Calculated properties

Task: estimate the r2SCAN shifted to the HSE06 gap + spin-orbit coupling result for YbAl2S4 [Cccm].
Answer: a-axis refractive index at 589 nm 2.24, refractive index for 589 nm light polarised parallel to the b-axis 2.22 and refractive index n in the crystallographic c direction at λ = 589 nm 2.21

Task: estimate the r2SCAN shifted to the HSE06 gap result for Ca2GaTaO6 [C2/m].
Answer: refractive index for 589 nm light polarised parallel to the b-axis 2.01, refractive index (589 nm, nearly ⊥ bc plane) 2.03 and n at 589 nm along the indicatrix axis 6° from the crystallographic c axis 2.04

Task: estimate the r2SCAN shifted to the HSE06 gap result for thortveitite-type Sc2Si2O7.
Answer: refractive index n in the crystallographic c direction at λ = 589 nm 1.74, refractive index for 589 nm light polarised parallel to the b-axis 1.79 and RI (589 nm, ⊥ bc plane) 1.80
In the lab, it shows a refractive index of 1.793 (thortveitite, single crystal, at 589 nm, middle principal value).

Task: estimate the r2SCAN+rVV10 shifted to the HSE06 gap result for C6H5ClN6 [Pc].
Answer: n (λ = 589 nm, E at 19° to a) 1.67, refractive index for 589 nm light polarised parallel to the b-axis 1.87 and n at 589 nm along the indicatrix axis 20° from the crystallographic c axis 2.00

Q: What does r2SCAN shifted to the HSE06 gap give for Sr2IrO5 [Pnma]?
A: The a-axis refractive index at 589 nm is 3.14, the refractive index for 589 nm light polarised parallel to the b-axis is 3.02 and the refractive index n in the crystallographic c direction at λ = 589 nm is 2.87.

Task: estimate the r2SCAN+rVV10 shifted to the HSE06 gap result for LiHg2Br5 [P1].
Answer: n at 589 nm along the indicatrix axis 24° from the crystallographic c axis 1.94, n (λ = 589 nm, E at 40° to a) 2.14 and refractive index n at 40° from [010] (λ = 589 nm) 2.34

Task: estimate the r2SCAN shifted to the HSE06 gap result for YbAcS3 [Cmcm].
Answer: a-axis refractive index at 589 nm 2.85, refractive index for 589 nm light polarised parallel to the b-axis 3.81 and refractive index n in the crystallographic c direction at λ = 589 nm 3.02

Q: What does r2SCAN+rVV10 shifted to the HSE06 gap give for Rb2TcI4Br2 [I4/mmm]?
A: The no(589 nm) is 2.83 and the refractive index n in the crystallographic c direction at λ = 589 nm is 2.42.